Calculated properties

Formula & Method & Interface energy [J/m²] \\
\hline
RuGa/Si(110) Schottky junction & DFT (r2SCAN) & -0.22 \\
Ta2Co/AlGaN2(0001) Schottky junction & DFT (r2SCAN) & 0.84 \\
Y5Si3 on Si(001), with segregated Pt & DFT (r2SCAN) & -0.21 \\
TiB2/3C-SiC(110) Schottky junction & DFT (r2SCAN) & 3.08 \\
ZrRu2/6H-SiC(0001) Schottky junction & DFT (r2SCAN) & 0.88 \\
Ti/Ge(110) Schottky junction & DFT (r2SCAN) & -1.49 \\
Rh2Si/Si(111) Schottky junction, with Sb segregation & DFT (r2SCAN) & 0.30 \\
ZrOs on AlGaN2(10-10) & DFT (r2SCAN) & 0.88 \\
TaSi2/AlSb(110) Schottky junction & DFT (r2SCAN) & 1.60 \\
PtAl2/β-Ga2O3(100) Schottky junction & DFT (r2SCAN) & -2.54 \\
NbAu2/Ge(111) Schottky junction & DFT (r2SCAN) & 0.91 \\
HfRh3/CdSe(000-1) Schottky junction & DFT (r2SCAN) & 0.52 \\
CaSi/Si(100) Schottky junction, with C segregation & DFT (r2SCAN) & 0.70 \\
Zn/ZnO(000-1) Schottky junction & DFT (r2SCAN) & 0.67 \\
TiZn2/GaN(0001) Schottky junction & DFT (r2SCAN) & 0.28 \\
Ti2Pd/BP(110) Schottky junction & DFT (r2SCAN) & 0.02 \\
TiCu on SiGe(001) & DFT (r2SCAN) & -0.24 \\
Ru2Si on Si(001), with segregated O & DFT (r2SCAN) & -1.05 \\
NiSi2/AlN(0001) Schottky junction & DFT (r2SCAN) & 1.89 \\
Re3B/ZnO(000-1) Schottky junction & DFT (r2SCAN) & 2.59 \\
PtSi on Si(001), with segregated Cl & DFT (r2SCAN) & 0.70 \\
VNi2/BeTe(001) Schottky junction & DFT (r2SCAN) & 1.61 \\
Ni on GaAs(001) & DFT (r2SCAN) & 0.82 \\
PdSi/Ga2AsSb(001) Schottky junction & DFT (r2SCAN) & 0.58 \\